crystal & space group & functional & result \\
\hline
HfZrSe4 & #119 & AM05 & cell volume V 308.5 Å³; number of formula units Z 2 \\
Hf2ZrN4 & #62 & r2SCAN & cell volume V (Z = 4) 325.1 Å³ \\